RhSiZr2 in Amm2, no. 38 | r²SCAN | average Bader charge of Zr: 1.54 e | average Bader charge of Rh: -1.75 e | average Bader charge of Si: -1.32 e
NiCo3O8 in C2/m | r²SCAN+U | average Bader charge of Ni: 1.53 e | average Bader charge of Co: 1.67 e | average Bader charge of O: -0.82 e